Simulation summary

cubic perovskite LiBaF3; a symmetry test for piezoelectricity; max. harvester FoM e31,f²/ε: 0.0 GPa; hydrostatic piezoelectric charge coefficient: 0.0 pC/N; max. piezoelectric shear coefficient d_shear: 0.0 pC/N; maximum thickness-shear mode (TSM) coupling k²: 0.0 %